{"compound": "GaHf2N", "space_group": "R3m, #160", "method": "HSE06", "volume of the unit cell (hexagonal axes, 12 atoms) [Å³]": 185.9}
{"compound": "AlB2-type B2Y", "method": "PBEsol", "conventional cell volume (3 atoms) [Å³]": 35.48}
{"compound": "BaO6Sc2Sn", "space_group": "P4/mmm, #123", "method": "MACE-MPA-0 (machine-learned potential)", "cell volume [Å³]": 141.5, "number of formula units Z": 1}
{"compound": "TlMo3Te3", "space_group": "P63/m", "method": "PBEsol", "cell volume V [Å³]": 350.6, "number of formula units Z": 2}
{"compound": "Bi2OSr4", "space_group": "I4/mmm, #139", "method": "r²SCAN", "volume of the unit cell (14 atoms) [Å³]": 444.1, "volume per atom [Å³]": 31.72}
{"compound": "BaTe3", "space_group": "P-421m", "method": "MACE-MPA-0 (machine-learned potential)", "unit cell volume [Å³]": 294.0, "number of atoms in the cell": 8}
{"compound": "HfO5W", "space_group": "I4mm, #107", "method": "PBE", "cell volume (14 atoms) [Å³]": 274.5}
{"compound": "CuKNa2O2", "space_group": "I4mm, #107", "method": "r²SCAN", "cell volume [Å³]": 200.7, "number of formula units Z": 2}
{"compound": "Hf2PtNiGe2", "space_group": "P-4m2", "method": "PBEsol", "volume of the unit cell (Z = 1) [Å³]": 105.6, "volume per atom [Å³]": 17.59}
{"compound": "Ga2LaZn2", "space_group": "P4/nmm, #129", "method": "r²SCAN", "volume of the conventional unit cell (Z = 2) [Å³]": 194.8}
{"compound": "As2FeO", "space_group": "Pmc2_1, #26", "method": "r²SCAN+D3(BJ)", "unit cell volume [Å³]": 152.0, "number of atoms in the cell": 8}
{"compound": "Br6Ce2Cs", "space_group": "P-31m, #162", "method": "r²SCAN+U", "unit cell volume (Z = 1) [Å³]": 415.4}
{"compound": "CsCl-type AgLi", "space_group": "Pm-3m, #221", "method": "PBE", "volume of the unit cell (Z = 1) [Å³]": 32.06}
{"compound": "Ba2Mg", "space_group": "I4/mmm, #139", "method": "vdW-DF2", "volume of the unit cell (Z = 2) [Å³]": 305.7}
{"compound": "Bi2FeO6Ru", "space_group": "R3, #146", "method": "PBE", "unit cell volume (hexagonal axes) [Å³]": 385.4, "number of atoms in the cell": 30, "volume per atom [Å³]": 12.85}
{"compound": "ordered LiTa0.5Nb0.5N2", "space_group": "C2/m, #12", "method": "MACE-MPA-0 (machine-learned potential)", "cell volume V (16 atoms) [Å³]": 170.5, "volume per atom [Å³]": 10.66}
{"compound": "Hg3O6W", "space_group": "P-1, #2", "method": "r²SCAN+rVV10", "unit cell volume [Å³]": 300.6, "number of formula units Z": 2, "volume per atom [Å³]": 15.03}
{"compound": "B2BeIr2", "space_group": "I4/mmm, #139", "method": "r²SCAN+rVV10", "cell volume V [Å³]": 98.90, "number of formula units Z": 2, "volume per atom [Å³]": 9.890}
{"compound": "ordered BiI2.5Cl0.5", "space_group": "Cm, #8", "method": "r²SCAN+rVV10", "volume of the conventional unit cell [Å³]": 669.0, "number of atoms in the cell": 16}
{"compound": "Ga2PtRh", "space_group": "P2_1, #4", "method": "r²SCAN", "conventional cell volume [Å³]": 115.7, "number of formula units Z": 2}
{"compound": "As2In3KSe2", "space_group": "P-4m2, #115", "method": "r²SCAN", "unit-cell volume [Å³]": 256.0, "number of formula units Z": 1}
{"compound": "marcasite-type RuSb2", "space_group": "Pnnm, #58", "method": "r²SCAN", "volume of the conventional unit cell (Z = 2) [Å³]": 129.0, "volume per atom [Å³]": 21.50}
{"compound": "KNaO", "space_group": "F-43m, #216", "method": "PBEsol", "unit-cell volume [Å³]": 216.1, "number of atoms in the cell": 12}
{"compound": "KNi4Se2", "space_group": "Cmmm, #65", "method": "r²SCAN+rVV10", "unit cell volume [Å³]": 232.3, "number of atoms in the cell": 14}
{"compound": "Ca3PdAg2", "space_group": "P4/mmm", "method": "BLYP", "volume of the conventional unit cell [Å³]": 151.8, "number of atoms in the cell": 6}
{"compound": "LBO (B3LiO5)", "method": "vdW-DF2", "unit cell volume (36 atoms) [Å³]": 333.0, "volume per atom [Å³]": 9.250}
{"compound": "GeTa8", "space_group": "I4/mmm, #139", "method": "PBEsol", "unit cell volume [Å³]": 312.5, "number of formula units Z": 2}
{"compound": "B2 CoTi", "method": "SCAN", "unit cell volume (Z = 1) [Å³]": 26.51}
{"compound": "Ca4HgSTe4", "space_group": "Immm, #71", "method": "PET-MAD-S 1.6 (machine-learned potential)", "cell volume [Å³]": 604.8, "number of formula units Z": 2}
{"compound": "GaMnNbRu", "space_group": "F-43m, #216", "method": "MACE-MPA-0 (machine-learned potential)", "unit cell volume (Z = 4) [Å³]": 232.2}
{"compound": "Sr5P2O2", "space_group": "Pbam", "method": "r²SCAN+rVV10", "unit cell volume (Z = 2) [Å³]": 437.4, "volume per atom [Å³]": 24.30}
{"compound": "CaFe2HfO6", "space_group": "R3, #146", "method": "MS-B86bl", "remark": "not the ground state", "unit cell volume (hexagonal axes, Z = 3) [Å³]": 359.6}